DFT results

With HSE06 hybrid DFT, we obtain for Rb₃NiO₃ (Cmcm, orthorhombic) a calculated smallest direct band-gap energy Eg,dir of 2.84 eV. With r2SCAN meta-GGA, we obtain for La₂RuZn (Amm2, orthorhombic) a DOS(EF) of 0.77 per eV per atom. With DFT (PBEsol), we obtain for WMo₅ (C2/m, monoclinic) a lowest q = 0 optical phonon frequency ν_opt (minus sign if imaginary) of 147.1 cm^-1. Calculations on GaP₃O₉ (010) (P2₁/c, monoclinic) (terminated by O over PO) with r2SCAN meta-GGA yield a height of occupied surface states above the valence-band maximum (VBM) of 0.93 eV, an energy of the lowest unoccupied surface state below the CBM of 0.21 eV and a mean in-plane tensile surface stress of 1.0 N/m. Calculations on HgMg3S3Te (R3m) (on the lattice of HgCd3S3Te) with DFT (PBEsol) yield a stiffness matrix element C44 of 13.77 GPa, a Poisson's ratio (Hill) of 0.315, a vL (polycrystal) of 3.977 km s⁻¹, a S-wave velocity of the polycrystalline material of 2.068 km s⁻¹ and an elastic Debye temperature θD of 229.4 K. Calculations on interstitial H in Ba3In2P4 (C2/c) with r2SCAN+rVV10, against HSE06's band edges yield a min(ET − EV, EC − ET) for the deepest defect level of 0.77 eV, a donor level below the CBM of 1.05 eV, an acceptor level above the VBM of 0.77 eV and a formation energy of H_i⁺ at the VBM of 0.30 eV. Calculations on Y₃As₂Bi (P3̄m1, trigonal) with MACE-MPA-0 (machine-learned potential) (remark: without LO-TO splitting) yield a highest phonon wavenumber at q = 0 (without LO–TO splitting) of 184 cm^-1. Calculations on ZnAl₂SnO₆ (P3̄m1, trigonal) (+2.4% biaxial strain in the (0001) plane) with MACE-MPA-0+D3(BJ) (machine-learned potential) yield an average volume per atom of 11.3 Å³ per atom. With r2SCAN meta-GGA, we obtain for Pd₂PtGa₈ (C2/m, monoclinic) an unscreened plasma energy of the conduction electrons of 4.87 eV, a minimum unscreened plasma energy over polarizations of 3.83 eV, a lowest-energy plasmon of 14.93 eV, a plasmonic figure of merit −ε′/ε″ at 633 nm of 0.44, an opaque-surface solar absorptance α_sol of 32 % and a daylight transmission at 10 nm thickness of 17 %. With HSE06 hybrid DFT, we obtain for Rb₂I₂Br₃Cl (R3m, rhombohedral) (remark: doubtful: it includes the strain energy of another functional's geometry) a mixing energy relative to RbIBr₂ and RbICl₂ in the R3̄m structure of 2.363 meV per atom. With r2SCAN+U, we obtain for Ba2Co2PaO6 (R-3m) a formation enthalpy of -2.62 eV per atom. Calculations on La₂CuInSe₅ (Pnma, orthorhombic) with r2SCAN with spin–orbit coupling yield a spin-orbit-induced spin splitting in the valence band of 0.00 meV, a k-linear spin-splitting coefficient of the valence band of 0.00 eV Å, a spin splitting of the conduction band of 0.00 meV and a conduction band spin splitting parameter αc of 0.00 eV Å. With r2SCAN meta-GGA, we obtain for Cu₃MnS₄ (P4̄3m, cubic) a formation enthalpy of -0.47 eV per atom. Calculations on Rb₂AgNp₃S₈ (P1, triclinic) with r2SCAN+rVV10 yield a saturation magnetic polarisation Js of 0.22 T. Calculations on MgRhNiIn (F4̄3m, cubic) with r2SCAN meta-GGA yield an a-axis length of 6.219 Å, a crystallographic density Dx of 8.306 g cm⁻³ and a mean nearest-neighbour distance of 2.693 Å. Calculations on Ag₂PbZrCl₈ (P1̄, triclinic) with r2SCAN+rVV10 yield an energy offset between the first and second valence bands of 0.16 eV. With r2SCAN with spin–orbit coupling, we obtain for electrons in RbLaS2 (R-3m) a max. power factor/τ (T = 300 K) of 12 ×10¹⁰ W/(m K² s), a max. power factor/τ (T = 600 K) of 33 ×10¹⁰ W/(m K² s) and a max. power factor/τ (T = 900 K) of 53 ×10¹⁰ W/(m K² s). Calculations on L12 ZrIr3 (Pm-3m) with r2SCAN meta-GGA yield a density of electronic states g(E) within roughly 0.2 eV on either side of the Fermi level of 0.654 states/eV per atom and an avg. Fermi velocity vF of 5.286 10⁵ m/s. Calculations on the Ti₃Se₄(101̄0)/cubic HfO₂(110) contact with r2SCAN+rVV10 with HSE06 band edges (remark: this method failed a lab check: a barrier's change between two metals on one substrate) yield a φBn of 1.38 eV and a φBp of 4.06 eV. Calculations on EuAgBi (P6₃/mmc, hexagonal) with r2SCAN+rVV10 yield a europium site moment of 6.92 Bohr magnetons and a bismuth site moment of -0.05 Bohr magnetons. Calculations on V₄Mn₃Ga (Pmmm, orthorhombic) with r2SCAN meta-GGA yield an optical reflectivity R at 450 nm of 50 %, an optical reflectivity R at 550 nm of 48 %, an optical reflectivity R at 633 nm of 49 % and an optical reflectivity R at 650 nm of 49 %. With r2SCAN+rVV10, we obtain for Ba₅AuAs (P2₁/m, monoclinic) (remark: metallic, and in good metals electrons carry most of the heat) a B/G of 1.96, a compressional wave velocity of 1.97 km s⁻¹, a S-wave velocity VS of 1.09 km s⁻¹, a Debye-averaged speed of sound of 1.21 km s⁻¹, a θD of 98 K and an amorphous limit of the lattice thermal conductivity of 0.17 W m-1 K-1. With r2SCAN meta-GGA, we obtain for TmRuB₂ (Pnma, orthorhombic) an unscreened plasma energy of the conduction electrons of 2.26 eV, a minimum unscreened plasma energy over polarizations of 2.17 eV, an opaque-surface solar absorptance α_sol of 50 %, a daylight transmission at 10 nm thickness of 23 % and an absorptive part ε2 of the interband dielectric function averaged from 800 to 2500 nm of 23. With r2SCAN with HSE06 band edges, we obtain for a Ge-on-Se antisite defect in Ga₂GeSe (I4̄2d, tetragonal) (remark: further charges may be stable) a (-1/0) level relative to the valence band maximum of 0.28 eV, a (-1/0) level's depth below the conduction band minimum of 0.92 eV, a (-2/-1) level relative to the valence band maximum of 0.55 eV and a (-2/-1) level's depth below the conduction band minimum of 0.65 eV.